- SnGe2 [C222_1]: SevenNet-0 (machine-learned potential) bulk modulus 45 GPa
- Sr2BaSbN [P4/mmm]: r²SCAN+rVV10 interband ε2 (0.5 eV) 0.49, interband ε2 (0.75 eV) 0.55, interband ε2 (1 eV) 0.63, interband ε2 (1.25 eV) 1.8, interband ε2 (1.5 eV) 2.8, interband ε2 (2 eV) 5.1
- TaInSe4 [P2/c], +2% uniaxial strain along [100]: DFT-r2SCAN lattice constant a 6.089 Å, lattice constant b 7.625 Å, lattice constant c 6.519 Å, density 6.725 g/cm³, mean distance to the nearest neighbour 2.568 Å, mean transverse strain -0.569 %
- ordered Mg0.75Zn0.25S [P-43m], neutral V_Zn, Zn-rich: DFT-r2SCAN unrelaxed formation energy 5.41 eV, change of net moment 2 μB
- NbTiB2 [Amm2]: DFT-r2SCAN field gradient Vzz (Ti) 1.46 ×10²¹ V/m², field gradient's asymmetry (Ti) 0.55, quadrupole coupling size (Ti) 8.72 MHz, highest NQR line (Ti) 1.81 MHz, field gradient Vzz (Nb) -3.99 ×10²¹ V/m², field gradient's asymmetry (Nb) 0.74
- Ag2MoO2F4 [C2/m]: r²SCAN+rVV10 (remark: has imaginary modes; without LO-TO splitting) top optical phonon 866 cm-1
- interface between largely disordered BeTl and a-Al2O3: DFT-r2SCAN (remark: a learned potential made the glass; this method failed its lab check) effective work function 3.943 eV
- rhombohedral RbLaSe2(10-14) contacted by orthorhombic BaPd(010): r²SCAN+rVV10 with HSE06 band edges (remark: this method failed a lab check: a barrier's change between two metals on one substrate) electron barrier 0.34 eV, hole barrier 2.53 eV